Crystal	Space group	Method	Result
tetragonal GaBSb2	No. 115	GGA-PBEsol	conventional cell volume (Z = 1) 91.41 Å³
tetragonal SrRu2B2	No. 139	GGA-PBE	unit-cell volume (10 atoms) 169.7 Å³; volume per atom 16.97 Å³
TiAg3	Pm-3m	SevenNet-0 (machine-learned potential)	unit-cell volume (4 atoms) 70.60 Å³
tetragonal MgNbGa2	No. 123	DFT-LDA	cell volume V 63.11 Å³; number of formula units Z 1
orthorhombic MnRhIr2O5F3	No. 31	r2SCAN+U	unit cell volume 271.9 Å³; number of atoms in the cell 24
YSc2Al3N6	P2/m	r2SCAN meta-GGA	unit cell volume (Z = 1) 131.7 Å³
ZrMg5	P2/m	optB86b-vdW	volume of the unit cell (6 atoms) 132.3 Å³
cubic Fe5O7	No. 216	r2SCAN+U	unit-cell volume (Z = 4) 628.3 Å³
tetragonal LuSc3N4	No. 123	PET-OMAD-S (machine-learned potential)	conventional cell volume 92.33 Å³; number of formula units Z 1; volume per atom 11.54 Å³
pyrite-type SiN2	-	r2SCAN meta-GGA	unit-cell volume 87.58 Å³; number of formula units Z 4
orthorhombic C2H6IBi	No. 61	rVV10	volume of the conventional unit cell (80 atoms) 1204 Å³
cubic Lu3ZrS4	No. 221	GGA-PBE	conventional cell volume 153.3 Å³; number of atoms in the cell 8
VMo4Si3	I4/mcm	r2SCAN meta-GGA	unit cell volume 444.2 Å³; number of formula units Z 4; volume per atom 13.88 Å³
CClF3	Cmc21	r2SCAN+rVV10	conventional cell volume 304.2 Å³; number of formula units Z 4; volume per atom 15.21 Å³
rhombohedral HfTa2Nb2C5	No. 166	GGA-PBE	unit cell volume (hexagonal axes, 30 atoms) 344.3 Å³
Cu8SeO3	F-43m	MACE-MPA-0+D3(BJ) (machine-learned potential)	cell volume V (Z = 4) 718.0 Å³
orthorhombic TiAuGa2	No. 63	r2SCAN meta-GGA	unit cell volume 260.8 Å³; number of formula units Z 4
TaMoN2	P63/mmc	rSCAN	volume of the conventional unit cell 82.80 Å³; number of formula units Z 2
orthorhombic PbZn2SeTe2	No. 44	MACE-MPA-0 (machine-learned potential)	conventional cell volume (Z = 2) 395.4 Å³
tetragonal ordered Mg0.5Zn0.5Y2ScN	No. 139	SevenNet-l3i5 (machine-learned potential)	unit cell volume 422.3 Å³; number of atoms in the cell 20; volume per atom 21.12 Å³
orthorhombic LiInSeS	No. 24	rev-vdW-DF2	conventional cell volume 395.8 Å³; number of formula units Z 4
RbBi2F7	P1	r2SCAN+rVV10	volume of the unit cell 170.1 Å³; number of formula units Z 1
monoclinic ReBrCl6	No. 15	r2SCAN+rVV10	unit-cell volume 849.0 Å³; number of atoms in the cell 32; volume per atom 26.53 Å³
Ca3AuN	Pm-3m	HSE06 hybrid DFT	conventional cell volume (Z = 1) 112.8 Å³